First-principles data

With HISS, we obtain for Cu₂NiTa (P4/mmm, tetragonal) a unit cell volume of 51.57 Å³ and a number of atoms in the cell of 4. Calculations on RhBO₃ (R3̄c, rhombohedral) with r2SCAN yield a unit-cell volume (hexagonal axes, Z = 6) of 270.3 Å³. With PBEsol, we obtain for ZrSr₂Ba₄O₈ (I4/mmm, tetragonal) a unit cell volume (30 atoms) of 578.8 Å³ and a volume per atom of 19.29 Å³. Calculations on W₂LaSiGeC (P4mm, tetragonal) with HISS+SOC yield a conventional cell volume of 98.24 Å³, a number of atoms in the cell of 6 and a volume per atom of 16.37 Å³.